With r2SCAN meta-GGA, we obtain for Ba3Ga2Si2 in Immm an energy above the convex hull of 0.0 meV/atom, a cohesive energy Ec of 3.58 eV/atom, a DOS(EF) of 0.35 per eV per atom, a band-structure Sommerfeld coefficient γ_band of 5.81 mJ/(mol K²) and a density of 4.71 g/cm³.
Calculations on CaGaAs in Pnma, No. 62 with r2SCAN meta-GGA yield an energy above the convex hull of 22 meV/atom, a cohesive energy Ec of 3.53 eV/atom, a DOS(EF) of 0.08 per eV per atom, a band-structure Sommerfeld coefficient γ_band of 0.54 mJ/(mol K²) and a density of 4.38 g/cm³.
Calculations on BaY₅Bi₆ in C2/m, No. 12 with r2SCAN+rVV10 yield an energy above the convex hull of 57 meV/atom, a cohesive energy Ec of 4.35 eV/atom, a DOS(EF) of 0.23 per eV per atom, a band-structure Sommerfeld coefficient γ_band of 6.4 mJ/(mol K²), a density of 7.68 g/cm³ and a formation energy E_f calculated with spin–orbit coupling (SOC) of -1.080 eV/atom.
Calculations on CaMnIn₄S₈ in R3m, No. 160 with r2SCAN meta-GGA yield an energy above the convex hull of 65 meV/atom, a cohesive energy Ec of 3.76 eV/atom, a DOS(EF) of 0.007 per eV per atom, a band-structure Sommerfeld coefficient γ_band of 0.25 mJ/(mol K²) and a density of 4.08 g/cm³.
Calculations on BaMgRhIn₂ in P4/mmm, No. 123 with r2SCAN meta-GGA yield an energy above the convex hull of 80 meV/atom, a cohesive energy Ec of 3.30 eV/atom, a DOS(EF) of 0.48 per eV per atom, a band-structure Sommerfeld coefficient γ_band of 5.65 mJ/(mol K²) and a density of 6.02 g/cm³.
Calculations on Ti3ON3 in I-43m with r2SCAN meta-GGA yield an energy above the convex hull of 58 meV/atom, a cohesive energy Ec of 6.54 eV/atom, a DOS(EF) of 0.20 per eV per atom, a band-structure Sommerfeld coefficient γ_band of 3.36 mJ/(mol K²) and a density of 4.49 g/cm³.
With r2SCAN meta-GGA, we obtain for Sr₂Sc₄As₃O₂ in I4/mmm, No. 139 an energy above the convex hull of 27 meV/atom, a cohesive energy Ec of 5.15 eV/atom, a DOS(EF) of 0.39 per eV per atom, a band-structure Sommerfeld coefficient γ_band of 10.1 mJ/(mol K²) and a density of 4.63 g/cm³.
With r2SCAN meta-GGA, we obtain for Ni₅Zn₆ in Immm, No. 71 an energy above the convex hull of 36 meV/atom, a cohesive energy Ec of 3.13 eV/atom, a DOS(EF) of 0.46 per eV per atom, a band-structure Sommerfeld coefficient γ_band of 11.9 mJ/(mol K²) and a density of 8.44 g/cm³.
With r2SCAN meta-GGA, we obtain for La2HfRh4Ge3 in P-4m2 an energy above the convex hull of 16 meV/atom, a cohesive energy Ec of 5.73 eV/atom, a DOS(EF) of 0.44 per eV per atom, a band-structure Sommerfeld coefficient γ_band of 10.3 mJ/(mol K²), a density of 9.39 g/cm³ and a formation energy E_f calculated with spin–orbit coupling (SOC) of -0.963 eV/atom.
Calculations on LiMoTcN₃ in P2₁/m, No. 11 with r2SCAN meta-GGA yield an energy above the convex hull of 79 meV/atom, a cohesive energy Ec of 5.17 eV/atom, a DOS(EF) of 0.23 per eV per atom, a band-structure Sommerfeld coefficient γ_band of 3.30 mJ/(mol K²) and a density of 6.74 g/cm³.
With r2SCAN meta-GGA, we obtain for La₂Ag₆Zn₃ in P6̄2m, No. 189 an energy above the convex hull of 69 meV/atom, a cohesive energy Ec of 2.88 eV/atom, a DOS(EF) of 0.57 per eV per atom, a band-structure Sommerfeld coefficient γ_band of 14.6 mJ/(mol K²) and a density of 8.00 g/cm³.
Calculations on Ca₂Au₃Al in Cm, No. 8 with r2SCAN meta-GGA yield an energy above the convex hull of 18 meV/atom, a cohesive energy Ec of 3.77 eV/atom, a DOS(EF) of 0.50 per eV per atom, a band-structure Sommerfeld coefficient γ_band of 7.02 mJ/(mol K²), a density of 8.82 g/cm³ and a formation energy E_f calculated with spin–orbit coupling (SOC) of -0.778 eV/atom.
With r2SCAN meta-GGA, we obtain for Ni3Pd in Pmm2 an energy above the convex hull of 110 meV/atom, a cohesive energy Ec of 4.41 eV/atom, a DOS(EF) of 1.30 per eV per atom, a band-structure Sommerfeld coefficient γ_band of 12.24 mJ/(mol K²) and a density of 9.88 g/cm³.
With r2SCAN meta-GGA, we obtain for TiAuGa₂ in P4/mmm, No. 123 an energy above the convex hull of 0.0 meV/atom, a cohesive energy Ec of 3.87 eV/atom, a DOS(EF) of 0.46 per eV per atom, a band-structure Sommerfeld coefficient γ_band of 4.32 mJ/(mol K²), a density of 10.04 g/cm³ and a formation energy E_f calculated with spin–orbit coupling (SOC) of -0.438 eV/atom.
Calculations on Zr₆Sb₂As in Amm2, No. 38 with r2SCAN meta-GGA yield an energy above the convex hull of 10 meV/atom, a cohesive energy Ec of 5.52 eV/atom, a DOS(EF) of 0.91 per eV per atom, a band-structure Sommerfeld coefficient γ_band of 19.35 mJ/(mol K²), a density of 7.35 g/cm³ and a formation energy E_f calculated with spin–orbit coupling (SOC) of -0.843 eV/atom.
Calculations on Hf2MoRu in P4/mmm with r2SCAN meta-GGA yield an energy above the convex hull of 102 meV/atom, a cohesive energy Ec of 6.56 eV/atom, a DOS(EF) of 0.91 per eV per atom, a band-structure Sommerfeld coefficient γ_band of 8.60 mJ/(mol K²), a density of 13.21 g/cm³ and a formation energy E_f calculated with spin–orbit coupling (SOC) of -0.401 eV/atom.
Calculations on SrYSb in I4/mmm, No. 139 with r2SCAN+rVV10 yield an energy above the convex hull of 29 meV/atom, a cohesive energy Ec of 4.05 eV/atom, a DOS(EF) of 0.59 per eV per atom, a band-structure Sommerfeld coefficient γ_band of 4.14 mJ/(mol K²), a density of 4.98 g/cm³ and a formation energy E_f calculated with spin–orbit coupling (SOC) of -1.020 eV/atom.
With r2SCAN meta-GGA, we obtain for Hf₃ZrAs₂P₂ in P3m1, No. 156 an energy above the convex hull of 0.0 meV/atom, a cohesive energy Ec of 6.05 eV/atom, a DOS(EF) of 0.24 per eV per atom, a band-structure Sommerfeld coefficient γ_band of 4.56 mJ/(mol K²), a density of 9.21 g/cm³ and a formation energy E_f calculated with spin–orbit coupling (SOC) of -1.390 eV/atom.
With r2SCAN meta-GGA, we obtain for Ta₄W₃Pt in Pmmm, No. 47 an energy above the convex hull of 50 meV/atom, a cohesive energy Ec of 7.91 eV/atom, a DOS(EF) of 0.56 per eV per atom, a band-structure Sommerfeld coefficient γ_band of 10.64 mJ/(mol K²), a density of 18.22 g/cm³ and a formation energy E_f calculated with spin–orbit coupling (SOC) of -0.233 eV/atom.
With r2SCAN meta-GGA, we obtain for Ba₂Ag₃Sn₅ in P4̄m2, No. 115 an energy above the convex hull of 87 meV/atom, a cohesive energy Ec of 3.25 eV/atom, a DOS(EF) of 0.31 per eV per atom, a band-structure Sommerfeld coefficient γ_band of 7.4 mJ/(mol K²), a density of 6.86 g/cm³ and a formation energy E_f calculated with spin–orbit coupling (SOC) of -0.351 eV/atom.
Calculations on Hf₁₅Zr in P6̄m2, No. 187 with r2SCAN meta-GGA yield an energy above the convex hull of 4 meV/atom, a cohesive energy Ec of 6.32 eV/atom, a DOS(EF) of 0.62 per eV per atom, a band-structure Sommerfeld coefficient γ_band of 23.4 mJ/(mol K²), a density of 12.81 g/cm³ and a formation energy E_f calculated with spin–orbit coupling (SOC) of 0.001 eV/atom.
With r2SCAN meta-GGA, we obtain for Ti₁₂In₃Sn in Pmmm, No. 47 an energy above the convex hull of 14 meV/atom, a cohesive energy Ec of 4.39 eV/atom, a DOS(EF) of 0.92 per eV per atom, a band-structure Sommerfeld coefficient γ_band of 34.7 mJ/(mol K²) and a density of 5.86 g/cm³.
Calculations on MoMnRh₂ in I4/mmm, No. 139 with r2SCAN meta-GGA yield an energy above the convex hull of 62 meV/atom, a cohesive energy Ec of 5.18 eV/atom, a DOS(EF) of 0.80 per eV per atom, a band-structure Sommerfeld coefficient γ_band of 7.56 mJ/(mol K²) and a density of 10.49 g/cm³.
Calculations on CaCu2BS4 in I-42m with r2SCAN meta-GGA yield an energy above the convex hull of 36 meV/atom, a cohesive energy Ec of 4.38 eV/atom, a DOS(EF) of 0.48 per eV per atom, a band-structure Sommerfeld coefficient γ_band of 9.04 mJ/(mol K²) and a density of 3.82 g/cm³.
Calculations on Ca3NiAg in P21/m with r2SCAN meta-GGA yield an energy above the convex hull of 27 meV/atom, a cohesive energy Ec of 2.91 eV/atom, a DOS(EF) of 0.60 per eV per atom, a band-structure Sommerfeld coefficient γ_band of 7.10 mJ/(mol K²) and a density of 3.54 g/cm³.
Calculations on LaFe₂GeP in I4mm, No. 107 with r2SCAN meta-GGA yield an energy above the convex hull of 110 meV/atom, a cohesive energy Ec of 4.76 eV/atom, a DOS(EF) of 0.31 per eV per atom, a band-structure Sommerfeld coefficient γ_band of 3.65 mJ/(mol K²) and a density of 6.78 g/cm³.
Calculations on Hf₂CoRh in P4/mmm, No. 123 with r2SCAN meta-GGA yield an energy above the convex hull of 25 meV/atom, a cohesive energy Ec of 6.38 eV/atom, a DOS(EF) of 0.60 per eV per atom, a band-structure Sommerfeld coefficient γ_band of 5.64 mJ/(mol K²), a density of 12.98 g/cm³ and a formation energy E_f calculated with spin–orbit coupling (SOC) of -0.662 eV/atom.
Calculations on Y₄ZrAg₅ in P4/mmm, No. 123 with r2SCAN meta-GGA yield an energy above the convex hull of 47 meV/atom, a cohesive energy Ec of 3.89 eV/atom, a DOS(EF) of 0.56 per eV per atom, a band-structure Sommerfeld coefficient γ_band of 13.2 mJ/(mol K²) and a density of 7.10 g/cm³.
Calculations on La₂Ag₃Au in Pmm2, No. 25 with r2SCAN meta-GGA yield an energy above the convex hull of 26 meV/atom, a cohesive energy Ec of 3.77 eV/atom, a DOS(EF) of 0.76 per eV per atom, a band-structure Sommerfeld coefficient γ_band of 10.68 mJ/(mol K²), a density of 8.97 g/cm³ and a formation energy E_f calculated with spin–orbit coupling (SOC) of -0.467 eV/atom.
Calculations on SrAg₃In₉ in C2/m, No. 12 with r2SCAN meta-GGA yield an energy above the convex hull of 55 meV/atom, a cohesive energy Ec of 2.61 eV/atom, a DOS(EF) of 0.38 per eV per atom, a band-structure Sommerfeld coefficient γ_band of 11.4 mJ/(mol K²) and a density of 7.60 g/cm³.
With r2SCAN meta-GGA, we obtain for NbNiRuZn in I4̄m2, No. 119 an energy above the convex hull of 42 meV/atom, a cohesive energy Ec of 4.98 eV/atom, a DOS(EF) of 0.37 per eV per atom, a band-structure Sommerfeld coefficient γ_band of 3.44 mJ/(mol K²) and a density of 9.58 g/cm³.
With r2SCAN meta-GGA, we obtain for LaPd5Ga7 in Imm2 an energy above the convex hull of 109 meV/atom, a cohesive energy Ec of 4.02 eV/atom, a DOS(EF) of 0.37 per eV per atom, a band-structure Sommerfeld coefficient γ_band of 11.4 mJ/(mol K²) and a density of 8.83 g/cm³.